Boltzmann transport at a constant relaxation time (r2SCAN's bands fitted to HSE06's, with spin-orbit coupling) gives CuScSe2 (P3m1) (temperature: 600, bands: hse06, doping: 21) a Seebeck coefficient with 10²¹ electrons per cm³ at 600 K from the bands alone of -131 μV/K, a conductivity mass with 10²¹ electrons per cm³ at 600 K of 0.92 mₑ, a complexity factor with 10²¹ electrons per cm³ at 600 K of 4.6, a peak power factor with electrons at 600 K for 10 fs of 52.9 μW/(cm K²), a peak power factor with electrons at 600 K for 10 fs along the best axis of 76.7 μW/(cm K²) and a ratio of the best axis's peak power factor with electrons at 600 K to the worst axis's at that doping of 8.9.